Computed values

We ran r²SCAN on Fe on Si's site in amorphous Si3N4 (mean over sites) (remark: the same calculation in HSE06 failed its lab check in oxides; a learned potential made the glass) and found that its (0/1+) thermodynamic transition level above the valence band edge is -0.16 eV, its (1-/0) thermodynamic transition level above the valence band edge is 0.44 eV, its (2-/1-) thermodynamic transition level above the valence band edge is 2.11 eV, its (3-/2-) thermodynamic transition level above the valence band edge is 3.05 eV and its (1-/1+) thermodynamic transition level above the valence band edge is 0.14 eV. When Gd replacing Zn (Gd_Zn) in indium gallium zinc oxide (ZnInGaO4) [R3m] is calculated with HSE06 (remark: further charges may be stable; 4f levels left out), the (0/1+) thermodynamic transition level above the valence band edge is 3.00 eV and the (0/1+) thermodynamic transition level below the conduction band edge is 0.03 eV. When Al on Zr's site next to Y on Hf's site in HfZrO4 [Pc] (an ordered alloy) is calculated with r²SCAN (remark: the host may rearrange around Al_Zr–Y_Hf(+1)), the (0/1+) thermodynamic transition level above the valence band edge is -0.03 eV. We ran r2SCAN with HSE06 band edges on Ni replacing Sn (Ni_Sn) in ordered ZnSn0.5Si0.5As2 [I-4] (remark: further charges may be stable) and found that its (1-/0) thermodynamic transition level above the valence band edge is 0.28 eV, its (1-/0) thermodynamic transition level below the conduction band edge is 1.08 eV, its (2-/1-) thermodynamic transition level above the valence band edge is 0.94 eV and its (2-/1-) thermodynamic transition level below the conduction band edge is 0.43 eV. We ran HSE06 on Si on La's site next to Sr on La's site in hexagonal La2O3 [P-3m1] (remark: the host may rearrange around Si_La–Sr_La(+2)) and found that its (1+/2+) thermodynamic transition level above the valence band edge is 0.70 eV and its (1+/2+) thermodynamic transition level below the conduction band edge is 4.61 eV. When Ni on Zr's site in Ba6SrZr(BO3)6 [R-3] is calculated with r2SCAN with HSE06 band edges (remark: further charges may be stable), the (4-/3-) thermodynamic transition level above the valence band edge is 5.49 eV and the (4-/3-) thermodynamic transition level below the conduction band edge is 0.39 eV. When Li on Sr's site in Sr2NF [Fd-3m] is calculated with HSE06 (remark: further charges may be stable), the (1-/0) thermodynamic transition level above the valence band edge is 0.60 eV and the (1-/0) thermodynamic transition level below the conduction band edge is 1.85 eV. When a H interstitial defect (H_i) in Cd3Te2Se [Cc] is calculated with DD-RSH-CAM, the (1-/1+) thermodynamic transition level above the valence band edge is 1.56 eV and the (1-/1+) thermodynamic transition level below the conduction band edge is 0.31 eV. When F replacing O (F_O) in massicot (lead(II) oxide) is calculated with DD-RSH-CAM (remark: further charges may be stable), the (1-/1+) thermodynamic transition level above the valence band edge is 3.35 eV and the (1-/1+) thermodynamic transition level below the conduction band edge is 0.03 eV. We ran HSE06 on Fe replacing Mg (Fe_Mg) in rock salt magnesium selenide [Fm-3m] and found that its (0/1+) thermodynamic transition level above the valence band edge is 0.42 eV and its (0/1+) thermodynamic transition level below the conduction band edge is 2.23 eV. We ran DD-RSH-CAM on a H interstitial defect (H_i) in Bi3InO6 [R-3] and found that its (1-/1+) thermodynamic transition level above the valence band edge is 3.23 eV and its (1-/1+) thermodynamic transition level below the conduction band edge is 0.77 eV. When Al replacing Mg (Al_Mg) in Mg6Se5S [C2/m] (Wyckoff site 4i, x = 0.26, y = 0, z = 0.75) is calculated with r2SCAN with HSE06 band edges, the (0/1+) thermodynamic transition level above the valence band edge is 2.63 eV, the (0/1+) thermodynamic transition level below the conduction band edge is 0.15 eV, the (1-/0) thermodynamic transition level above the valence band edge is 2.72 eV and the (1-/0) thermodynamic transition level below the conduction band edge is 0.06 eV. We ran r²SCAN on the S–Ca complex (S_N–Ca_Al) in wurtzite aluminum nitride [P63mc] and found that its (1+/2+) thermodynamic transition level above the valence band edge is -0.23 eV and its (0/1+) thermodynamic transition level above the valence band edge is 0.36 eV. When a Te antisite on the Al site (Te_Al) in GaAlTe3 [Cc] is calculated with r2SCAN+rVV10 with HSE06 band edges (remark: further charges may be stable), the (1-/0) thermodynamic transition level above the valence band edge is 0.64 eV, the (1-/0) thermodynamic transition level below the conduction band edge is 0.76 eV, the (3-/1-) thermodynamic transition level above the valence band edge is 1.36 eV and the (3-/1-) thermodynamic transition level below the conduction band edge is 0.05 eV. We ran r2SCAN+rVV10 with HSE06 band edges on Br replacing Se (Br_Se) in beta-indium monoselenide and found that its (0/1+) thermodynamic transition level above the valence band edge is 1.18 eV and its (0/1+) thermodynamic transition level below the conduction band edge is 0.02 eV. We ran r2SCAN with HSE06 band edges on N replacing S (N_S) in Cu2CdSnSe2S2 [Fmm2] and found that its (1-/0) thermodynamic transition level above the valence band edge is 0.05 eV and its (1-/0) thermodynamic transition level below the conduction band edge is 0.81 eV. We ran HSE06 on a Pt interstitial defect (Pt_i) in Si0.3333O0.6667 glass (arithmetic mean over sites) (remark: this method failed its lab check; a learned potential made the glass; HSE06 spreads holes too much in silica) and found that its (1+/2+) thermodynamic transition level above the valence band edge is 1.25 eV, its (1+/2+) thermodynamic transition level below the conduction band edge is 6.25 eV, its (0/1+) thermodynamic transition level above the valence band edge is 3.00 eV, its (0/1+) thermodynamic transition level below the conduction band edge is 4.50 eV, its (1-/0) thermodynamic transition level above the valence band edge is 6.00 eV and its (1-/0) thermodynamic transition level below the conduction band edge is 1.50 eV. When Zr on Bi's site in Bi2Te3 [C2/m] (site 4i at 0.23 0 0.69) is calculated with HSE06, the (0/1+) thermodynamic transition level above the valence band edge is 0.54 eV and the (0/1+) thermodynamic transition level below the conduction band edge is 0.00 eV. We ran r2SCAN with HSE06 band edges on Al replacing Zn (Al_Zn) in Cu2ZnSiSe2S2 [C2] (remark: further charges may be stable) and found that its (1-/1+) thermodynamic transition level above the valence band edge is 1.97 eV and its (1-/1+) thermodynamic transition level below the conduction band edge is 0.09 eV. When a substitutional Mo atom (Mo_Ge) in diamond-cubic germanium is calculated with r2SCAN with HSE06 band edges (remark: further charges may be stable), the (1-/0) thermodynamic transition level above the valence band edge is 0.66 eV and the (1-/0) thermodynamic transition level below the conduction band edge is 0.11 eV. When a missing Si atom (v_Si) in Sr3SiO [Pnma] is calculated with HSE06 (remark: further charges may be stable), the (1+/2+) thermodynamic transition level above the valence band edge is 0.68 eV, the (1+/2+) thermodynamic transition level below the conduction band edge is 0.02 eV, the (0/1+) thermodynamic transition level above the valence band edge is 0.70 eV and the (0/1+) thermodynamic transition level below the conduction band edge is 0.00 eV. We ran r2SCAN with HSE06 band edges on a missing Zn atom (v_Zn) in ZnBe2Se3 [Cc] and found that its (2-/1-) thermodynamic transition level above the valence band edge is 1.40 eV and its (2-/1-) thermodynamic transition level below the conduction band edge is 2.14 eV. We ran DD-RSH-CAM on Zr replacing La (Zr_La) in La3GaO6 [Cmc21] (site at 0 0.11 0, multiplicity 4, Wyckoff letter a) and found that its (1-/1+) thermodynamic transition level above the valence band edge is 5.17 eV and its (1-/1+) thermodynamic transition level below the conduction band edge is 1.57 eV. We ran r2SCAN with HSE06 band edges on Be on B's site in SrB2O4 [Pbcn] and found that its (0/1+) thermodynamic transition level above the valence band edge is 0.24 eV, its (0/1+) thermodynamic transition level below the conduction band edge is 6.59 eV, its (1-/0) thermodynamic transition level above the valence band edge is 1.76 eV and its (1-/0) thermodynamic transition level below the conduction band edge is 5.07 eV. When S replacing N (S_N) in SrBe2N2 [I4/mcm] is calculated with DD-RSH-CAM, the (0/1+) thermodynamic transition level above the valence band edge is 3.80 eV and the (0/1+) thermodynamic transition level below the conduction band edge is 0.04 eV. We ran r2SCAN+rVV10 with HSE06 band edges on Er replacing La (Er_La) in La3CuSnSe7 [P63] (remark: further charges may be stable; 4f levels left out) and found that its (0/1+) thermodynamic transition level above the valence band edge is 0.05 eV and its (0/1+) thermodynamic transition level below the conduction band edge is 2.13 eV. When a H interstitial defect (H_i) in AgGaSiSe4 [I-4] is calculated with r2SCAN+rVV10 with HSE06 band edges, the (1-/1+) thermodynamic transition level above the valence band edge is 1.43 eV and the (1-/1+) thermodynamic transition level below the conduction band edge is 1.22 eV. We ran HSE06 on Al replacing Mg (Al_Mg) in MgGe2O5 [P-1] and found that its (0/1+) thermodynamic transition level above the valence band edge is 4.63 eV and its (0/1+) thermodynamic transition level below the conduction band edge is 0.03 eV. We ran r2SCAN+rVV10 with HSE06 band edges on F on S's site in P2TeS6 [R3] (site 9b at 0 0.68 0.14) and found that its (0/1+) thermodynamic transition level above the valence band edge is 0.96 eV, its (0/1+) thermodynamic transition level below the conduction band edge is 1.03 eV, its (1-/0) thermodynamic transition level above the valence band edge is 1.34 eV and its (1-/0) thermodynamic transition level below the conduction band edge is 0.65 eV. When a missing Se atom (v_Se) in ordered Cd0.2Zn0.8Se [I-4m2] (crystallographic site 4f, (x, y, z) = (0, 0.5, 0.06)) is calculated with r2SCAN with HSE06 band edges (remark: further charges may be stable), the (0/2+) thermodynamic transition level above the valence band edge is 0.87 eV and the (0/2+) thermodynamic transition level below the conduction band edge is 1.24 eV. When Al replacing Ti (Al_Ti) in barium hexafluorotitanate (BaTiF6) [R-3m] is calculated with r2SCAN with HSE06 band edges (remark: further charges may be stable), the (1-/0) thermodynamic transition level above the valence band edge is 2.80 eV and the (1-/0) thermodynamic transition level below the conduction band edge is 3.91 eV. When interstitial Cu in O1-NiO2 [P-3m1] is calculated with r2SCAN+rVV10 with HSE06 band edges (remark: further charges may be stable), the (1+/2+) thermodynamic transition level above the valence band edge is 1.30 eV and the (1+/2+) thermodynamic transition level below the conduction band edge is 1.18 eV.